First-principles data

[MACE-MPA-0 (machine-learned potential)] LaIn2BO6 (space group R32): unit cell volume (hexagonal axes) = 394.4 Å³, number of formula units Z = 3, volume per atom = 13.15 Å³
[HSE06+D3] PdPtBr4 (space group P2/c): unit-cell volume (12 atoms) = 319.8 Å³
[r²SCAN+rVV10] C42H24N16Te2 (space group P-1) (remark: doubtful: the cell isn't fully relaxed): cell volume (84 atoms) = 992.5 Å³, volume per atom = 11.82 Å³
[SevenNet-0 (machine-learned potential)] ScIr2Ga4 (space group R-3m): cell volume (hexagonal axes) = 345.5 Å³, number of atoms in the cell = 21, volume per atom = 16.45 Å³
[DFT (r2SCAN)] RuO2 (space group P42/mnm): volume of the conventional unit cell = 62.35 Å³, number of formula units Z = 2
[optB86b-vdW] In3AlP2As2 (space group P3m1): volume of the unit cell = 207.5 Å³, number of formula units Z = 1, volume per atom = 25.94 Å³
[DFT (PBE)] ScAl3N4 (space group P-43m): cell volume V (8 atoms) = 92.91 Å³
[DFT (r2SCAN)] CsKS (space group R-3m): cell volume (hexagonal axes, 18 atoms) = 713.3 Å³
[PET-OMat-S (machine-learned potential)] Mn3Ge (space group P6_3/mmc): unit cell volume (8 atoms) = 92.81 Å³
[DFT (r2SCAN)] Ta3Mo3Al2C4 (space group P3m1): cell volume V (12 atoms) = 154.2 Å³
[DFT (PBEsol)] Ca6CuPtAu (space group P312): cell volume V (Z = 1) = 283.8 Å³, volume per atom = 31.53 Å³
[DFT (r2SCAN)] Ba2MgOsO6 (space group Fm-3m): volume of the unit cell (Z = 4) = 526.8 Å³
[DFT (PBE)] SnC2O4 (space group C2/c): unit cell volume = 478.5 Å³, number of formula units Z = 4, volume per atom = 17.09 Å³
[DFT (r2SCAN)] La2FeGa6 (space group Fm-3m): unit cell volume (36 atoms) = 721.4 Å³, volume per atom = 20.04 Å³
[DFT-LDA] C4H6O (space group C2/c): unit-cell volume = 969.6 Å³, number of atoms in the cell = 132, volume per atom = 7.346 Å³
[SevenNet-l3i5 (machine-learned potential)] YLuW2N6 (space group C2/c): cell volume = 628.6 Å³, number of atoms in the cell = 40